DFT results

## tungsten triselenide in Pm-3m
GFN1-xTB (tight binding) results
unit cell volume (4 atoms): 117.8 Å³

## MoAlGe in Fdd2
r2SCAN results
volume of the conventional unit cell: 358.3 Å³
number of atoms in the cell: 24
volume per atom: 14.93 Å³

## Be3CdO4 in I-42m
r²SCAN+rVV10 results
unit-cell volume: 138.7 Å³
number of formula units Z: 2

## thallium selenite in C2
r²SCAN+rVV10 results
unit cell volume (24 atoms): 478.1 Å³

## PdInSn4 in P4/mmm
SCAN+rVV10 results
cell volume V: 154.8 Å³
number of atoms in the cell: 6

## MgY2Ge2 in P4/mbm
PBEsol results
unit-cell volume: 217.2 Å³
number of formula units Z: 2

## Rb2MgSnO4 in I-4
r2SCAN results
volume of the conventional unit cell (16 atoms): 290.7 Å³

## Sc2GeSe in C2/c
r2SCAN results
cell volume (Z = 8): 668.7 Å³
volume per atom: 20.90 Å³